First-principles data

ordered AgSn<sub>0.5</sub>Ge<sub>0.5</sub>S<sub>2</sub> [Pmn2<sub>1</sub>], Sb<sub>Sn</sub> defect, in the growth environment that most promotes this defect / r²SCAN with HSE06 band edges / defect formation energy of the +1 charge state for E<sub>F</sub> at the valence band edge: -0.37 eV / defect formation energy of the 0 charge state for E<sub>F</sub> at the valence band edge: 0.96 eV / defect formation energy of the -1 charge state for E<sub>F</sub> at the valence band edge: 2.45 eV
CuZnGaSe<sub>3</sub> [Cm], Cr<sub>Zn</sub> defect, in the growth environment that most promotes this defect / r²SCAN with HSE06 band edges / defect formation energy of the +2 charge state for E<sub>F</sub> at the valence band edge: 1.48 eV / defect formation energy of the +1 charge state for E<sub>F</sub> at the valence band edge: 0.75 eV / defect formation energy of the 0 charge state for E<sub>F</sub> at the valence band edge: 1.02 eV / defect formation energy of the -1 charge state for E<sub>F</sub> at the valence band edge: 2.15 eV
RbLiMoO<sub>4</sub> [Cc], V<sub>Rb</sub> defect, in the growth environment that most promotes this defect / r²SCAN with HSE06 band edges (remark: further charges may be stable) / defect formation energy of the 0 charge state for E<sub>F</sub> at the valence band edge: 2.31 eV / defect formation energy of the -1 charge state for E<sub>F</sub> at the valence band edge: 3.81 eV
ordered In<sub>0.75</sub>Al<sub>0.25</sub>As [P-43m], Mg<sub>Al</sub> defect, in the growth environment that most promotes this defect / r²SCAN+rVV10 with HSE06 band edges / defect formation energy of the 0 charge state for E<sub>F</sub> at the valence band edge: 0.88 eV / defect formation energy of the -1 charge state for E<sub>F</sub> at the valence band edge: 0.93 eV
Ca<sub>3</sub>MgO<sub>4</sub> [Cmmm], Tb<sub>Ca</sub> defect, Wyckoff 4f, x = 0.25, y = 0.25, z = 0.5, most favourable chemical potentials for this defect / r²SCAN with HSE06 band edges (remark: further charges may be stable) / defect formation energy of the +1 charge state for E<sub>F</sub> at the valence band edge: -4.24 eV / defect formation energy of the -1 charge state for E<sub>F</sub> at the valence band edge: 6.62 eV
Ca<sub>2</sub>Al<sub>2</sub>Sn<sub>2</sub>O<sub>9</sub> [Pbcn], V<sub>Al</sub> defect, in the growth environment that most promotes this defect / r²SCAN with HSE06 band edges (remark: further charges may be stable) / defect formation energy of the -3 charge state for E<sub>F</sub> at the valence band edge: 14.11 eV
9R perovskite BaSiO<sub>3</sub>, F<sub>O</sub> defect, lattice site 18h, frac. coords 0.14 0.86 0.56, in the growth limit where the defect forms most readily / r²SCAN with HSE06 band edges (remark: further charges may be stable) / defect formation energy of the +1 charge state for E<sub>F</sub> at the valence band edge: -2.90 eV
CaP<sub>4</sub>O<sub>11</sub> [Cmce], Ca<sub>i</sub> defect, in the growth environment that most promotes this defect / r²SCAN with HSE06 band edges (remark: further charges may be stable) / defect formation energy of the +2 charge state for E<sub>F</sub> at the valence band edge: -4.77 eV / defect formation energy of the 0 charge state for E<sub>F</sub> at the valence band edge: 3.26 eV
NaCl-type BaS, P<sub>S</sub> defect, in the growth environment that most promotes this defect / r²SCAN+rVV10 with HSE06 band edges (remark: further charges may be stable) / defect formation energy of the +3 charge state for E<sub>F</sub> at the valence band edge: -1.20 eV / defect formation energy of the +2 charge state for E<sub>F</sub> at the valence band edge: 0.58 eV / defect formation energy of the +1 charge state for E<sub>F</sub> at the valence band edge: 0.44 eV / defect formation energy of the 0 charge state for E<sub>F</sub> at the valence band edge: 1.17 eV / defect formation energy of the -1 charge state for E<sub>F</sub> at the valence band edge: 2.86 eV
AgIn(SO<sub>4</sub>)<sub>2</sub> [C2/m], Ag<sub>In</sub> defect, in the growth environment that most promotes this defect / r²SCAN with HSE06 band edges (remark: further charges may be stable) / defect formation energy of the -1 charge state for E<sub>F</sub> at the valence band edge: 1.52 eV / defect formation energy of the -2 charge state for E<sub>F</sub> at the valence band edge: 4.33 eV
ordered AgGa<sub>0.5</sub>Al<sub>0.5</sub>O<sub>2</sub> [P-3m1], Mg<sub>Ga</sub> defect, in equilibrium with the host's decomposition products / r²SCAN with HSE06 band edges (remark: further charges may be stable) / defect formation energy of the -1 charge state for E<sub>F</sub> at the valence band edge: 2.04 eV
LuBi<sub>3</sub>O<sub>6</sub> [R-3], O<sub>i</sub> defect, in the growth environment that most promotes this defect / r²SCAN with HSE06 band edges (remark: further charges may be stable) / defect formation energy of the 0 charge state for E<sub>F</sub> at the valence band edge: 1.08 eV / defect formation energy of the -2 charge state for E<sub>F</sub> at the valence band edge: 3.42 eV
wurtzite-stannite Cu2ZnGeS4 [Pmn21], Al replacing Ge, in the growth regime where the defect forms most readily / r²SCAN with HSE06 band edges / defect formation energy of the 0 charge state for E<sub>F</sub> at the valence band edge: 0.97 eV / defect formation energy of the -1 charge state for E<sub>F</sub> at the valence band edge: 1.06 eV
CaGa<sub>2</sub>Se<sub>4</sub> [Fddd], V<sub>Se</sub> defect, lattice site 32h, frac. coords 0.0 0.25 0.66, in the growth limit where the defect forms most readily / r²SCAN with HSE06 band edges (remark: further charges may be stable) / defect formation energy of the +2 charge state for E<sub>F</sub> at the valence band edge: -0.39 eV / defect formation energy of the +1 charge state for E<sub>F</sub> at the valence band edge: 1.44 eV / defect formation energy of the 0 charge state for E<sub>F</sub> at the valence band edge: 2.10 eV / defect formation energy of the -1 charge state for E<sub>F</sub> at the valence band edge: 4.38 eV / defect formation energy of the -2 charge state for E<sub>F</sub> at the valence band edge: 6.83 eV
cubic Sc<sub>2</sub>O<sub>3</sub>, H<sub>i</sub> defect, in the growth environment that most promotes this defect / r²SCAN with HSE06 band edges / defect formation energy of the +1 charge state for E<sub>F</sub> at the valence band edge: -1.86 eV / defect formation energy of the -1 charge state for E<sub>F</sub> at the valence band edge: 5.40 eV
Na<sub>2</sub>BeSiO<sub>4</sub> [P2<sub>1</sub>/c], Be<sub>Si</sub> defect, in the growth environment that most promotes this defect / r²SCAN with HSE06 band edges (remark: further charges may be stable) / defect formation energy of the 0 charge state for E<sub>F</sub> at the valence band edge: 3.14 eV / defect formation energy of the -1 charge state for E<sub>F</sub> at the valence band edge: 5.11 eV / defect formation energy of the -2 charge state for E<sub>F</sub> at the valence band edge: 8.41 eV